First-principles data

Pb3CdS2Se2 [R-3m] / DFT-PBEsol / ΔHf: -0.52 eV per atom
BaHg3Ti4O12 [Im-3] / DFT (r2SCAN) / ΔHf: -2.41 eV per atom
Sr2Cd3GaSn4 [P-4m2] / DFT-PBEsol / ΔHf: -0.34 eV per atom
MnRh2Si [Fm-3m] / DFT-PBEsol / ΔHf: -0.58 eV per atom
PdPtAl [P63/mmc] / DFT (r2SCAN) / ΔHf: -0.81 eV per atom
L21 Ni2NbGa / BEEF-vdW / ΔHf: -0.33 eV per atom
wurtzite-stannite Cu2HgGeS4 [Pmn21] / DFT (r2SCAN) / ΔHf: -0.38 eV per atom
Ti2Se3 [R-3c] / DFT (LDA) (remark: doubtful: it includes the strain energy of another functional's geometry) / ΔHf: -1.18 eV per atom
Cu3Pt2Ag4 [Fmm2] / DFT (r2SCAN) / ΔHf: 0.01 eV per atom
ordered Mg0.5Cd0.5Te [P-4m2] / r2SCAN+rVV10 / ΔHf: -0.67 eV per atom
BiMnSe2I [C2/m] / r2SCAN+rVV10 / ΔHf: -0.66 eV per atom
Cu2ZrTe3 [C2/m] / r2SCAN+rVV10 / ΔHf: -0.60 eV per atom
KInSnCl4 [I4mm] / r2SCAN+rVV10 / ΔHf: -1.37 eV per atom
GaSBr [Pmn21] / rVV10 / ΔHf: -0.94 eV per atom
CoRhS3 [R-3] / DFT (r2SCAN) / ΔHf: -0.55 eV per atom
CsLiZnTe2 [I-4m2] / DFT (r2SCAN) / ΔHf: -1.06 eV per atom